First-principles data

DFT (r2SCAN) gives YMnAl in Pnma a partial DOS of Y 4d states at EF per eV and Y atom of 0.40, a partial DOS of Mn 3d states at EF per eV and Mn atom of 0.26 and a partial DOS of Al 3p states at EF per eV and Al atom of 0.23.
hybrid DFT (HSE06) predicts that Co1 Mg3 Mn6 O16 in P3m1, #156 (remark: not the ground state; doubtful: it includes the strain energy of another functional's geometry) has a ΔH_mix relative to Mg2Mn3O8 (P63mc) and Co2Mn3O8 (P63mc) of -34.08 meV per atom.